Computed values

crystalline Nb on amorphous HfO2 was studied in r2SCAN meta-GGA (remark: a learned potential made the glass; this method failed its lab check), where its effective work function equals 3.741 eV. TiSn2O4 in P42/mbc was studied in r2SCAN meta-GGA, where its energy above hull equals 23 meV/atom, its cohesive energy equals 5.43 eV/atom, its density equals 5.38 g/cm³ and its formation energy with spin-orbit coupling equals -2.197 eV/atom. Within r²SCANh, Ni5O6 in C2/m is found to have a volume of 9.4 Å³ per atom. NiSeS in P213 was studied in r2SCAN meta-GGA, where its bulk modulus equals 84 GPa.